Simulation summary

According to r2SCAN, Co5Ga8 in Pm-3m (remark: the magnetic order is undecided) has a net moment of 1.10 μB/formula unit.